r2SCAN+rVV10 run on barium lanthanum aluminum phosphide Ba2LaAl2P4 (C2/m) finished: 46 component of the elastic stiffness tensor in Voigt notation = -0.9 GPa
r²SCAN run on sodium copper fluoride Na6CuF8 (I4/mmm) finished: copper site moment = 0.78 Bohr magnetons
r2SCAN+rVV10 run on francium ytterbium chloride Fr2YbCl4 (I4/mmm) finished: calculated E_g = 0.34 eV
r2SCAN with spin–orbit coupling run on Ga3AsTe2Se (Cm), electrons in the conduction band (remark: The undoped crystal's own electrons and holes change the coefficient by 10 μV/K or more up to 10¹⁸ per cm³ at 900 K, and the second set's often at heavier doping and lower temperature too. Those values hang on the gap, and on giving electrons and holes the same relaxation time. r2SCAN usually makes a gap too narrow. HSE06 gives these bands a gap of 1.31 eV) finished: maximum power factor per unit relaxation time (PF/τ) at room temperature = 7.7 ×10¹⁰ W/(m K² s), maximum power factor per unit relaxation time (PF/τ) at 600 K = 25 ×10¹⁰ W/(m K² s), maximum power factor per unit relaxation time (PF/τ) at 900 K = 46 ×10¹⁰ W/(m K² s)
r²SCAN run on MnMoO(PO4) (C2/c) finished: maximum local moment m_max = 4.07 Bohr magnetons, magnetisation μ_0M = 0.24 T, energy by which FM order is favored over the best competing order = -237 meV per magnetic atom
MACE-MPA-0 (machine-learned potential) run on InGa2BSb4 (P-4m2) finished: polycrystalline shear modulus in the Voigt-Reuss-Hill approximation = 22.19 GPa, E_Hill = 58.31 GPa, elastic stiffness coefficient c11 = 81.80 GPa, elastic stiffness coefficient c12 = 21.86 GPa, elastic stiffness coefficient c13 = 46.13 GPa, elastic stiffness coefficient c33 = 86.30 GPa
r2SCAN+U and HSE06 run on YCrSeO6 (P-31c) finished: static relative permittivity = 13.1
r²SCAN run on pseudowollastonite-type SrGeO3 (C2/c) finished: ρ_calc = 4.33 g/cm3, energy relative to competing phases = -35 meV per atom, cohesive energy (E_coh) = 5.36 eV atom⁻¹; vs experimental value: SrGeO3 (triclinic, P-1): density = 4.47 g/cm³ (direct density measurement)
GGA-PBEsol run on ordered Mg0.4Zn0.4Cd0.2Se0.8Te0.2 (Cm), Cm ordered phase, 47% dissimilar pairs finished: average volume per atom = 26.2 A^3/atom
HSEsol run on Ta2PtPd (Cmmm), +0.5% biaxial strain in the (001) plane finished: lowest zone-center optical phonon frequency (negative if imaginary) = 58.53 cm^-1
r²SCAN run on amorphous hafnium aluminum zirconium oxide (Hf0.64Al0.29Zr0.07O1.855) (remark: a learned potential made the glass) finished: ε(0) = 17.667
r²SCAN run on Pt-Ga compound Pt4Ga7 (P-43m) finished: shear modulus G = 9 GPa, elastic modulus = 25 GPa